DFT results

Calculations on hexagonal LaAg2 (space group P6/mmm) with DFT-r2SCAN yield a states at the Fermi level of 0.77 per eV per atom. With DFT-r2SCAN, we obtain for orthorhombic Pt2B (space group Fddd) a states at the Fermi level of 0.26 per eV per atom. With DFT-r2SCAN, we obtain for hexagonal Y4SeS3 (space group P6_3/mmc) a states at the Fermi level of 0.36 per eV per atom. Calculations on Ta3Nb4 (space group I4/mmm) with DFT-r2SCAN yield a states at the Fermi level of 1.30 per eV per atom. With DFT-r2SCAN, we obtain for Sr3Pd2Sn2 (space group Pbcm) a states at the Fermi level of 0.36 per eV per atom. Calculations on hexagonal La6FeIn2 (space group P-62m) with DFT-r2SCAN yield a states at the Fermi level of 0.62 per eV per atom. Calculations on hexagonal La6FeSn2 (space group P-62m) with DFT-r2SCAN yield a states at the Fermi level of 0.63 per eV per atom. With DFT-r2SCAN, we obtain for tetragonal Ba2Cu3InGe4 (space group P-4m2) a states at the Fermi level of 0.34 per eV per atom. With DFT-r2SCAN, we obtain for tetragonal Y2Zn5Ga3 (space group P-4m2) a states at the Fermi level of 0.32 per eV per atom. With DFT-r2SCAN, we obtain for Hf2GeN (space group P63/mmc) a states at the Fermi level of 0.34 per eV per atom. With DFT-r2SCAN, we obtain for monoclinic Ni3PdGe4 (space group Pm) a states at the Fermi level of 0.30 per eV per atom. With DFT-r2SCAN, we obtain for tetragonal Hf5FeRu4 (space group P4/mmm) a states at the Fermi level of 0.23 per eV per atom. Calculations on monoclinic Sc8FeCo2 (space group C2/m) with DFT-r2SCAN yield a states at the Fermi level of 1.09 per eV per atom. With DFT-r2SCAN, we obtain for monoclinic Hf4BCS2 (space group P2/m) a states at the Fermi level of 0.28 per eV per atom. With DFT-r2SCAN, we obtain for tetragonal PdPt5Bi (space group P4/mmm) a states at the Fermi level of 0.87 per eV per atom. With DFT-r2SCAN, we obtain for ThCu6 (space group Pnma) a states at the Fermi level of 0.44 per eV per atom.